Compound  Symmetry  Functional  Remark  M_tot [μB per formula unit]
rhombohedral As₂Cu₃KLi₂  R3̄m  r2SCAN+rVV10  -  0.00
trigonal AsNi₂O₆  P312  r2SCAN+U  -  3.00
monoclinic Na₂Sn₃Zn  Cm  DFT-r2SCAN  -  0.00
ZnBeSe2  I-42d  HSEsol  -  0.00
rhombohedral F₄H₃K  R3̄c  DFT-r2SCAN  -  0.00
tetragonal MnSiTe₄Tl₂  I4̄2m  PBEsol+SOC  -  0.00
SrGa4O7  C2/c  DFT-r2SCAN  -  0.00
Cu3Au-type CrPt₃  -  r2SCAN+SOC  -  3.00
monoclinic BiHf₂O₂₄Ti₉  P2  DFT-HSE06  -  0.00
orthorhombic AlAsBeTe  Pmm2  DFT-r2SCAN  -  0.00
rhombohedral MoNiO₃  R3̄  GAM  another spin order may be lower  1.03
monoclinic Fe₂O₄S  P2₁/c  DFT-r2SCAN  -  0.00
rhombohedral Ba₆Mn₂N₆O  R3̄  DFT (LDA)  another spin order may be lower  0.94
Sr2PdGa3  P-6m2  DFT-r2SCAN  -  0.00
chalcopyrite CuGaS2  I-42d  DFT-HSE06  -  0.00
W2Fe3As  P63/mmc  DFT (LDA)  another spin order may be lower  2.90
trigonal Cl₆CuNiRb₂  P3̄m1  PBEsol+SOC  another spin order may be lower  2.97
tetragonal InTcTi₂  P4/mmm  DFT-r2SCAN  -  0.00
cubic DyNiSb  F4̄3m  DFT-PBEsol  other calculations of this phase find no net moment  4.95
hexagonal BiPt₂Ra₆Tl  P6̄  r2SCAN+rVV10  -  0.00
hexagonal Mn₂Ta  P6₃/mmc  DFT-PBE  other calculations of this phase find no net moment  0.91
spinel magnesium orthosilicate  -  DFT-r2SCAN  -  0.00
trigonal Na₆O₃₆PbRu₅Sr₁₈  P3̄  DFT-r2SCAN  the magnetic order is undecided  14.00
monoclinic HfNb₄Ta  Pm  DFT-r2SCAN  -  0.00